Computed values

Formula  Symmetry  Functional  Result
AuPd  P-3m1  GGA-PBEsol  unit cell volume (4 atoms) 63.34 Å³; volume per atom 15.84 Å³
OsY  P6_3/mmc  HSE06  unit cell volume 93.36 Å³; number of atoms in the cell 4